r2SCAN+U predicts that BaNi(CO₃)₂ (R3̄m, No. 166) has an electron density of states mass of 7.4 m_e, an effective density of conduction states at 300 K of 5e+20 per cm³, a distance to the next conduction band of its spin of 0.26 eV, a hole mass of 2.0 m_e, a hole density of states mass of 2.4 m_e and an effective density of valence states at 300 K of 9.4e+19 per cm³.